Simulation summary

r2SCAN+rVV10 run on YTeCl (P4/nmm) finished: magnetization M = 0.00 μB per atom
r2SCAN+rVV10 run on ZnZrN2 (P6_3mc) finished: magnetization M = 0.00 μB per atom